Compound	Space group	Case	Theory	Remark	Result
As2 Ga1 In2 P1	Pm, no. 6	point defect In(Ga)⁰ (next to 3 As and 1 P), 24 atoms/cell	LDA	-	calculated energy gap between occupied and unoccupied states 0.000 eV
Li1 Na2 S4 Ta1	P-42m, no. 111	point defect Ta(Li)⁰, 32 atoms/cell	DD-r2SCANH	-	calculated energy gap between occupied and unoccupied states 3.607 eV
N6 Sr1	Fddd, no. 70	point defect S(N) (3-fold site), substitution level 1/36	PBEsol+D3(BJ)	-	calculated energy gap between occupied and unoccupied states 0.910 eV
Cu1 Ga1 O4 Pd1	Imma, no. 74	point defect Ga(Cu)⁰, 28 atoms/cell	PBEsol0	doubtful: the moment doesn't fit the electron count, so bands are partly filled on this k-mesh	calculated energy gap between occupied and unoccupied states 0.000 eV; total spin moment per cell 1.75 μ_B; largest single-site spin moment (m_max) 0.568 μ_B
Br1 Cl3 Pd1 Tl2	Amm2, no. 38	-	HSE06	-	calculated energy gap between occupied and unoccupied states 1.968 eV
Al1 Ga1 N1 P1	P3m1, no. 156	point defect V(Ga)⁰, 36 atoms/cell	r2SCAN	-	calculated energy gap between occupied and unoccupied states 0.000 eV
ScInS2	R-3m	Cd substituting for In, 1 in 7	HSE06	doubtful: the moment doesn't fit the electron count, so bands are partly filled on this k-mesh	calculated energy gap between occupied and unoccupied states 0.000 eV; total spin moment per cell 0.750 μ_B; largest single-site spin moment (m_max) 0.227 μ_B
In1 Si1 Te3	P-31m, no. 162	point defect Ta(In), substitution level 1/6	rVV10	-	calculated energy gap between occupied and unoccupied states 0.000 eV
B1 Cr1 F6 In1	P1, no. 1	point defect Cu(Cr), substitution level 1/4	RS-DDH	-	calculated energy gap between occupied and unoccupied states 2.639 eV; total spin moment per cell 13 μ_B; largest single-site spin moment (m_max) 3.709 μ_B
SiSSe	Cmmm	As substituting for Se, 1 in 16	HSE12s	-	calculated energy gap between occupied and unoccupied states 1.839 eV; total spin moment per cell 1 μ_B; largest single-site spin moment (m_max) 0.397 μ_B
As3 Cs1 Mg4	P4/mmm, no. 123	point defect V(As)⁰ (8-fold site), 32 atoms/cell	LAK	-	calculated energy gap between occupied and unoccupied states 0.000 eV
Ti2Pt2InSb	I-42d	neutral Ti-on-Pt antisite, 24-atom cell	HSE06	-	calculated energy gap between occupied and unoccupied states 0.178 eV; total spin moment per cell 4 μ_B; largest single-site spin moment (m_max) 1.330 μ_B